First-principles data

| crystal | symmetry | theory | result |
|---|---|---|---|
| triclinic KGdMo2O8 | - | r²SCAN shifted to the HSE06 gap | n (λ = 589 nm, E at 25° to b) 2.04; RI at 589 nm (vibration direction 53° from a) 2.07; RI at 589 nm (vibration direction 38° from a) 2.09 |
| Sr5W2N7 | P-1 | r²SCAN shifted to the HSE06 gap | RI at 589 nm (vibration direction 25° from a) 2.42; refractive index at 589 nm at 8° to the c axis 2.44; n (λ = 589 nm, E at 30° to b) 2.67 |
| RbCuAu2S2 | C2/m | r²SCAN+rVV10 shifted to the HSE06 gap | refractive index at 589 nm at 11° to the c axis 2.36; RI at 589 nm (vibration direction 11° from a) 2.78; refractive index along the b axis at 589 nm 2.87 |
| BaLa3Ni2O8 | Amm2 | r²SCAN+U shifted to the HSE06 gap | index of refraction for a-polarized light (589 nm) 1.91; refractive index along the b axis at 589 nm 2.19; refractive index along the c axis at 589 nm 2.34 |
| CuCdGaS3 | Cm | r²SCAN shifted to the HSE06 gap | refractive index along the b axis at 589 nm 2.58; index of refraction for a-polarized light (589 nm) 2.74; n(589 nm, E ⊥ ab) 2.83 |
| VSe3 | P2_1/m | r²SCAN+rVV10 shifted to the HSE06 gap | principal refractive index at 589 nm (axis nearly normal to the ab plane) 3.63; n (λ = 589 nm, E at 13° to b) 4.30; RI at 589 nm (vibration direction 15° from a) 4.83 |
| GdTmCl6 | C2 | r²SCAN+rVV10 shifted to the HSE06 gap | n(589 nm, E ⊥ ab) 1.70; index of refraction for a-polarized light (589 nm) 1.73; refractive index along the b axis at 589 nm 1.73 |
| CrSe2 | P6_3/mmc | r²SCAN+rVV10 shifted to the HSE06 gap | ordinary refractive index at 589 nm 3.97; refractive index along the c axis at 589 nm 3.92 |
| KAsF6 | R-3m | r²SCAN shifted to the HSE06 gap | ordinary refractive index at 589 nm 1.41; refractive index along the c axis at 589 nm 1.42 |
| Ag2HgO4 | I4_1/a | r²SCAN shifted to the HSE06 gap | ordinary refractive index at 589 nm 3.19; refractive index along the c axis at 589 nm 3.71 |
| C9H12N2O6 | P1 | r²SCAN+rVV10 shifted to the HSE06 gap | refractive index at 589 nm at 49° to the c axis 1.55; n (λ = 589 nm, E at 33° to b) 1.78; RI at 589 nm (vibration direction 42° from a) 1.80 |
| Tl2HgSiSe4 | I-42m | r²SCAN+rVV10 shifted to the HSE06 gap | ordinary refractive index at 589 nm 3.73; refractive index along the c axis at 589 nm 3.62 |